MACE-MPA-0 (machine-learned potential) gives RhSbS (space group Pmn21, orthorhombic) a cell volume (6 atoms) of 117.5 Å³. rVV10 predicts that VW3Se7Te (space group P3m1) has a cell volume of 262.8 Å³ and a number of formula units Z of 1. PET-OMat-S (machine-learned potential) gives Zn2CdMg2Te5 (space group R3m, rhombohedral) a cell volume (hexagonal axes) of 986.4 Å³, a number of formula units Z of 3 and a volume per atom of 32.88 Å³. r2SCAN predicts that Ni2N (space group P4/mmm, tetragonal) has a cell volume (3 atoms) of 27.99 Å³. PBEsol gives Nb3ZrC4 (space group Pmmm, orthorhombic) a cell volume of 91.10 Å³ and a number of atoms in the cell of 8. PET-OMAD-S (machine-learned potential) predicts that Ag3KCs2C6 (space group C2/m, monoclinic) has a cell volume of 661.9 Å³ and a number of formula units Z of 2. MACE-MPA-0 (machine-learned potential) gives Nb2HfN3 (space group I4/mmm, tetragonal) a cell volume of 136.0 Å³ and a number of atoms in the cell of 12. r2SCAN predicts that AgTi2O (space group P-3m1, trigonal) has a cell volume of 107.5 Å³, a number of formula units Z of 2 and a volume per atom of 13.44 Å³. EAM (force field) gives Ni3PdCo (space group R3m, rhombohedral) a cell volume (hexagonal axes, Z = 3) of 178.8 Å³. rev-vdW-DF2 gives NbS2IBr (space group P-1, triclinic) a cell volume of 265.6 Å³ and a number of atoms in the cell of 10. PBEsol gives Mg2SiS4 (space group P-3m1, trigonal) a cell volume (14 atoms) of 275.4 Å³. PBE predicts that Ru2Pb2N3F3 (space group Fmm2, orthorhombic) (remark: doubtful) has a cell volume (40 atoms) of 724.4 Å³.